Compound  Symmetry  System  Method  Result  experiment
IrNiCa₂  #160  -  r2SCAN+SOC  Ni orbital magnetic moment (spin quantization axis along a) 0.000 μB  -
Pt₉PdNb₂  #123  -  r2SCAN meta-GGA  unscreened Drude plasma energy 3.54 eV; lowest principal unscreened plasma frequency 2.45 eV; localized surface plasmon resonance quality factor −ε_1/ε_2 at 633 nm 0.08; solar absorptance of an opaque sample 35 %; visible transmittance T_vis at a film thickness of 10 nm 12 %; spectral extent of optical hyperbolicity 0.00 eV  -
InF₃  #221  using the ScF₃ cell parameters  PBE0  theoretical E_g^dir 8.530 eV  unstrained InF3 (R-3c): band gap 8.2 eV
CuLi₅O₄  #12  neutral point defect v_Cu, 40-site supercell  vdW-DF-cx  total spin magnetic moment of the cell 3 μB; largest local magnetic moment (spin contribution) 0.521 μB  -